Within DFT (r2SCAN), NbRuLi2O6 (space group R3) is found to have a volume of the conventional unit cell (hexagonal axes, Z = 3) of 305.1 Å³. Mn2TaS6 (space group C2/m) was studied in r2SCAN+rVV10, where its conventional cell volume (Z = 2) equals 336.8 Å³. Within DFT-PBE, VNb2WO8 (space group Pmmm) is found to have a cell volume V of 137.8 Å³ and a number of formula units Z of 1. Within DFT-PBEsol, AlZn2Ba2 (space group C2/m) is found to have a unit cell volume of 559.0 Å³ and a number of formula units Z of 4. V6Na3N11 (space group P4bm) was studied in DFT-PBEsol, where its conventional cell volume (40 atoms) equals 552.2 Å³ and its volume per atom equals 13.80 Å³. Ti2CaBaO6 (space group Fm-3m) was studied in PET-OMat-S (machine-learned potential), where its unit cell volume equals 498.9 Å³, its number of atoms in the cell equals 40 and its volume per atom equals 12.47 Å³. Within PET-OMat-S (machine-learned potential), Au2InSb (space group R-3m) (remark: doubtful: it relaxed to a cell whose proportions differ from the given one's by over 8%) is found to have a unit cell volume (hexagonal axes, 12 atoms) of 285.7 Å³. ZrSiO (space group P4/nmm) was studied in DFT (r2SCAN), where its unit cell volume equals 79.38 Å³ and its number of atoms in the cell equals 6.